Simulation summary

r2SCAN+U predicts that the rubidium lithium plutonium oxide RbLiPuO3 (P2_1/m, No. 11) has a modulus of the Pu atomic spin moment with SO coupling of 3.34 μB and a total spin magnetization with SOC of 3.85 μB per formula unit.
r2SCAN+U predicts that the strontium manganese gallium oxide Sr3Mn2GaO9 (P-3m1, No. 164) has a λ_dip (reflectance) of 420 nm and a reflectance at the dip minimum of 17 %.